First-principles data

Q: What does r2SCAN meta-GGA give for Ni5Pt6Ga [Immm]?
A: The net magnetic moment per f.u. is 6.19 μB.

Task: estimate the DFT (PBE) result for perovskite YVO3 [Pnma, #62].
Answer: net magnetic moment per f.u. 2.0 μB

Q: What does r2SCAN meta-GGA give for PrCo4Ni [P-6m2, #187] (remark: 4f moments left out)?
A: The net magnetic moment per f.u. is 6.65 μB.

Task: estimate the HSE06 hybrid DFT result for HeCa2Si [Fm-3m, #225].
Answer: net magnetic moment per f.u. 0.00 μB

Task: estimate the r²SCANh result for Mg11RuW12O48 [C2, #5].
Answer: net magnetic moment per f.u. 0.00 μB

Task: estimate the r²SCAN+rVV10 result for Ba3CeTe7 [Imm2, #44].
Answer: net magnetic moment per f.u. 0.00 μB

Task: estimate the r2SCAN meta-GGA result for Ba2InOsO6 [Fm-3m, #225].
Answer: net magnetic moment per f.u. 0.00 μB

Task: estimate the r²SCAN+rVV10 result for BiSi2Se6 [C2, #5].
Answer: net magnetic moment per f.u. 0.00 μB

Task: estimate the r2SCAN meta-GGA result for CoGa2Al6 [P-1, #2].
Answer: net magnetic moment per f.u. 0.00 μB

Q: What does r2SCAN meta-GGA give for Cs2CaGeBr6 [Fm-3m, #225]?
A: The net magnetic moment per f.u. is 0.00 μB.

Task: estimate the TM result for FeCu3 [P4/mmm].
Answer: net magnetic moment per f.u. 0.00 μB

Task: estimate the WC result for Ti2TaVO8 [Pmm2] (remark: another spin order may be lower).
Answer: net magnetic moment per f.u. 1.59 μB

Q: What does r2SCAN meta-GGA give for Sc5O3N3 [Cmcm, #63]?
A: The net magnetic moment per f.u. is 0.00 μB.

Q: What does r2SCAN meta-GGA give for Rb2BaPo2 [P-3m1, #164]?
A: The net magnetic moment per f.u. is 0.00 μB.

Task: estimate the r2SCAN meta-GGA result for Rh3PbSn2 [P-62m].
Answer: net magnetic moment per f.u. 0.00 μB

Q: What does r2SCAN meta-GGA give for KLi6RuO6 [R-3m, #166]?
A: The net magnetic moment per f.u. is 0.00 μB.